DFT results

According to r²SCAN, RuCo2Pt2Al5 (space group Amm2) has a volume of the unit cell of 258.4 Å³, a number of atoms in the cell of 20 and a volume per atom of 12.92 Å³.
At the r2SCAN+rVV10 level, Cu2HgSnTe4 (space group I-4) shows a volume of the unit cell (16 atoms) of 475.2 Å³.
According to r²SCAN, perovskite potassium metatantalate has a volume of the unit cell (5 atoms) of 63.60 Å³.
According to r²SCAN, MgAuP (space group P6_3/mmc, hexagonal) has a volume of the unit cell (6 atoms) of 109.1 Å³.
According to PET-OMat-S (machine-learned potential), CdHgSTe (space group Pm, monoclinic) has a volume of the unit cell of 251.1 Å³, a number of atoms in the cell of 8 and a volume per atom of 31.39 Å³.
At the r2SCAN+D3(BJ) level, CdAlPSe (space group R3m, rhombohedral) shows a volume of the unit cell (hexagonal axes) of 283.2 Å³ and a number of formula units Z of 3.
At the r²SCAN level, Ca2CuSn6 (space group Amm2, orthorhombic) shows a volume of the unit cell (18 atoms) of 476.1 Å³ and a volume per atom of 26.45 Å³.
At the MS1 level, Ag2POF5 (space group Imm2, orthorhombic) shows a volume of the unit cell (18 atoms) of 298.7 Å³ and a volume per atom of 16.60 Å³.
According to PET-OMAD-S (machine-learned potential), Sc5Nb (space group Pmm2, orthorhombic) has a volume of the unit cell of 130.7 Å³, a number of formula units Z of 1 and a volume per atom of 21.79 Å³.
At the SevenNet-0 (machine-learned potential) level, Cs2BiOF5 (space group I4mm, tetragonal) shows a volume of the unit cell of 436.7 Å³ and a number of atoms in the cell of 18.
According to r2SCAN+U, Sr3CuNb2O9 (space group C2/m, monoclinic) has a volume of the unit cell of 388.2 Å³, a number of atoms in the cell of 30 and a volume per atom of 12.94 Å³.
At the r2SCAN+rVV10 level, Cs2BaHg2F4 (space group C2/m, monoclinic) shows a volume of the unit cell (36 atoms) of 990.7 Å³.
At the PBEsol level, Sc3RhNi2 (space group P4/mmm) shows a volume of the unit cell of 93.31 Å³ and a number of atoms in the cell of 6.
According to r2SCAN+rVV10, NaCuSc2S4 (space group Cmcm, orthorhombic) has a volume of the unit cell of 598.7 Å³ and a number of formula units Z of 4.
According to TPSS, B2 TaRu (space group Pm-3m, cubic) has a volume of the unit cell of 31.48 Å³ and a number of formula units Z of 1.
At the PBEsol level, NbTaC2 (space group P4/mmm) shows a volume of the unit cell of 43.90 Å³, a number of formula units Z of 1 and a volume per atom of 10.97 Å³.
According to PET-MAD-S 1.6 (machine-learned potential), face-centered cubic elemental cadmium has a volume of the unit cell (4 atoms) of 85.26 Å³.
At the revTPSS level, lanthanum stannate (La2Sn2O7) (space group Fd-3m, cubic) shows a volume of the unit cell of 1244 Å³ and a number of formula units Z of 8.
At the PBEsol level, magnesium indate (MgIn2O4) (space group I4/mmm, tetragonal) shows a volume of the unit cell (Z = 2) of 161.4 Å³.
At the r²SCAN level, CoIrGe2 (space group Pmn21) shows a volume of the unit cell (Z = 2) of 115.6 Å³ and a volume per atom of 14.45 Å³.
According to rVV10, C6H6AlIO2 (space group P-1) has a volume of the unit cell of 391.0 Å³ and a number of formula units Z of 2.
At the PBEsol level, rock-salt burnt lime (space group Fm-3m, cubic) shows a volume of the unit cell (8 atoms) of 108.3 Å³.
According to WC, YCo (space group Cmcm, orthorhombic) has a volume of the unit cell (Z = 4) of 152.3 Å³ and a volume per atom of 19.03 Å³.
At the r2SCAN+rVV10 level, InSnSiAs (space group R3m, rhombohedral) shows a volume of the unit cell (hexagonal axes, Z = 3) of 331.4 Å³.
At the PBE level, Zn5SSe4 (space group R3m, rhombohedral) shows a volume of the unit cell (hexagonal axes) of 686.9 Å³ and a number of atoms in the cell of 30.
According to PBEsol, rock-salt lanthanum monobismuthide has a volume of the unit cell of 281.9 Å³ and a number of formula units Z of 4.
According to r²SCAN, LuIr2BeB (space group P4/mmm, tetragonal) has a volume of the unit cell (10 atoms) of 142.6 Å³.
At the HSE03 level, rubidium dichloroiodate (RbICl2) (space group R-3m, rhombohedral) shows a volume of the unit cell (hexagonal axes) of 422.9 Å³ and a number of atoms in the cell of 12.
At the r²SCAN level, Al2S3 (space group Cc) shows a volume of the unit cell of 438.2 Å³, a number of atoms in the cell of 20 and a volume per atom of 21.91 Å³.
According to r²SCAN, LiZnAl4As5 (space group I-4, tetragonal) has a volume of the unit cell (Z = 2) of 468.4 Å³.
According to r²SCAN, YCrMoN4 (space group Pnma, orthorhombic) has a volume of the unit cell of 368.8 Å³ and a number of formula units Z of 4.
According to r2SCANh, inverse spinel nickel gallium oxide (space group P4_122, tetragonal) has a volume of the unit cell of 279.4 Å³, a number of atoms in the cell of 28 and a volume per atom of 9.980 Å³.